DFT results

Calculations on Bi1 O8 Sb3 (space group No. 5) with HSE06 (remark: doubtful: it includes the strain energy of another functional's geometry) yield an enthalpy of mixing ΔH_mix from the C2/c end members BiO2 and SbO2 of -116.4 meV/atom.